First-principles data

## BaNiO2 (space group Cmcm)
TPSSh results
cell volume V: 250.3 Å³
number of formula units Z: 4

## tetragonal In2SeBr4 (space group I4/mmm)
DFT-PBEsol results
cell volume V (Z = 2): 457.6 Å³
volume per atom: 32.69 Å³

## orthorhombic NiAuB (space group Pmmn)
DFT (r2SCAN) results
cell volume V: 400.7 Å³
number of formula units Z: 12
volume per atom: 11.13 Å³

## C15 CaAl2 (space group Fd-3m)
DFT-PBEsol results
cell volume V: 500.9 Å³
number of formula units Z: 8
volume per atom: 20.87 Å³

## AgAuAl2Te4 (space group I-42m)
r2SCAN+rVV10 results
cell volume V (16 atoms): 478.9 Å³

## monoclinic FePd3Ag (space group C2/m)
EAM (force field) results
remark: doubtful: the cells may differ in a second way, such as a distortion that only some of them made, so their differences needn't come from the stated change
cell volume V: 291.4 Å³
number of formula units Z: 4

## ZrTiNbN3 (space group P3m1)
MACE-MPA-0 (machine-learned potential) results
cell volume V (6 atoms): 65.48 Å³

## monoclinic La2InAlO6 (space group P21/c)
r2SCANh results
cell volume V: 248.2 Å³
number of formula units Z: 2
volume per atom: 12.41 Å³

## fcc iridium (space group Fm-3m)
AM05 results
cell volume V (4 atoms): 55.88 Å³

## monoclinic C10H4As2S2 (space group P21/c)
r2SCAN+D3(BJ) results
cell volume V (36 atoms): 538.3 Å³
volume per atom: 14.95 Å³

## rhombohedral Zr2Ir3In2 (space group R-3m)
DFT (r2SCAN) results
cell volume V (hexagonal axes, 21 atoms): 400.9 Å³

## tetragonal Pb4O(SO4)3 (space group I-4)
DFT-PBE results
cell volume V (40 atoms): 594.4 Å³
volume per atom: 14.86 Å³

## tetragonal Co5Al4Si (space group P4/mmm)
DFT (r2SCAN) results
cell volume V (10 atoms): 111.0 Å³

## monoclinic Ni2GeSi (space group P21/m)
DFT (r2SCAN) results
cell volume V: 100.9 Å³
number of formula units Z: 2
volume per atom: 12.61 Å³

## tetragonal Na4IrO4 (space group I4/m)
DFT (r2SCAN) results
cell volume V (Z = 2): 237.4 Å³

## rock-salt BaS (space group Fm-3m)
PBE+D3(BJ) results
cell volume V (8 atoms): 259.9 Å³

## ZrTa2C3 (space group P-3m1)
DFT (r2SCAN) results
cell volume V: 70.08 Å³
number of formula units Z: 1
volume per atom: 11.68 Å³

## orthorhombic W2NiPt (space group Pmmm)
r2SCAN-L results
cell volume V: 58.16 Å³
number of atoms in the cell: 4

## monoclinic CaCr6Sn (space group P21/m)
DFT (r2SCAN) results
cell volume V: 841.9 Å³
number of atoms in the cell: 48
volume per atom: 17.54 Å³

## monoclinic Tb5AsSe5 (space group C2/m)
r2SCAN+rVV10 results
cell volume V: 569.1 Å³
number of atoms in the cell: 22

## PdAuO2 (space group P63/mmc)
SevenNet-l3i5 (machine-learned potential) results
cell volume V: 118.4 Å³
number of atoms in the cell: 8

## Li5Yb2Bi2As (space group I4mm)
r2SCAN+rVV10 results
cell volume V (20 atoms): 417.2 Å³

## Ti3CuZn2CdSi2 (space group Amm2)
DFT-PBEsol results
cell volume V: 267.0 Å³
number of formula units Z: 2
volume per atom: 14.83 Å³

## triclinic As8S14 (space group P-1)
r2SCAN+rVV10 results
cell volume V: 537.5 Å³
number of atoms in the cell: 22

## rhombohedral Ti2GeO (space group R-3m)
DFT (r2SCAN) results
cell volume V (hexagonal axes, Z = 3): 152.2 Å³

## cubic perovskite strontium titanium oxide
CHGNet 0.3.0 (machine-learned potential) results
cell volume V: 61.35 Å³
number of formula units Z: 1
volume per atom: 12.27 Å³

## orthorhombic ScRhZn2Cd2 (space group Imm2)
DFT-PBEsol results
cell volume V: 197.6 Å³
number of atoms in the cell: 12

## SrPbF6 (space group Fm-3m)
WC results
cell volume V: 712.5 Å³
number of formula units Z: 4

## monoclinic HgTe2O5 (space group P21)
r2SCAN+rVV10 results
cell volume V: 250.7 Å³
number of formula units Z: 2

## orthorhombic Nb2Pd2LiAg (space group Amm2)
BEEF-vdW results
cell volume V (Z = 2): 198.1 Å³
volume per atom: 16.51 Å³

## tetragonal V4Ag5 (space group I4/mmm)
DFT-PBEsol results
cell volume V (18 atoms): 276.3 Å³

## rhombohedral Mg2Cd3S3Te2 (space group R3m)
DFT-PBEsol results
cell volume V (hexagonal axes): 827.6 Å³
number of formula units Z: 3
volume per atom: 27.59 Å³